formula & space group & case & theory & remark & result \\
\hline
KLiBeF$_{4}$ & P6$_{3}$ & - & r²SCAN & signs depend on the cell's orientation & electronic EO coefficient r$_{33}$^el -0.21 pm/V; electronic EO coefficient r$_{41}$^el 0.00 pm/V; electronic EO coefficient r$_{13}$^el 0.12 pm/V; electronic EO coefficient r$_{51}$^el 0.12 pm/V \\
Mg$_{2}$Rh & I4/mmm & - & SG4 & - & DOS within ~0.4 eV of E$_{F}$ 0.348 states/eV per atom \\
Cs$_{2}$RbInP$_{2}$ & Ibam & Mg$_{\mathrm{In}}$ & HSE06 & further charges may be stable & charge-state transition level (0/-1) referenced to the VBM 0.34 eV; charge-state transition level (0/-1) under the CBM 1.21 eV \\
Ag$_{2}$GaSbS$_{4}$ & Pmn2$_{1}$ & - & r²SCAN & - & mean energy of the filled antimony 5s states measured from the valence band edge -8.43 eV; number of electrons in occupied 5p states per Sb atom 2.4; number of electrons in occupied 3p states per S atom 4.7; mean energy of the filled sulfur 3p states measured from the valence band edge -2.88 eV \\
PdZr$_{3}$S$_{6}$ & R$\bar{3}$ & - & r²SCAN & - & bare plasma frequency ω$_{pl}$ 0.97 eV; root-mean-square Fermi velocity 2.60 ×10⁵ m/s; ρ·λ 145 ×10⁻¹⁶ Ω m²; ħω_p,min 0.85 eV; maximum Drude plasma frequency 1.17 eV; ρλ product along the best axis 103 ×10⁻¹⁶ Ω m² \\
ordered Hf$_{0.5}$Ti$_{0.5}$Br$_{3}$ & P$\bar{3}$1m & - & PBEsol+DMFT & - & largest lasting magnetic moment of any d shell in the paramagnetic regime 1.558 μ_B; largest equal-time local magnetic moment of any d shell 1.902 μ_B \\
Ca2ThSi8O20 & I422 & Al on Si's site, in the growth that favours it most & r2SCAN with HSE06 band edges & - & midgap formation energy 0.34 eV \\
amorphous Al$_{0.36}$Mg$_{0.29}$Hf$_{0.25}$Ti$_{0.1}$O$_{1.53}$ & - & - & r2SCAN+rVV10 & a learned potential made the glass & gravimetric density 5.286 g/cm3; modulus of elasticity in tension 144.706 GPa; mean number of nearest neighbours around a cation 5.323; average bond length 1.984 angstrom; formation energy relative to the pure elements -3.325 eV/atom \\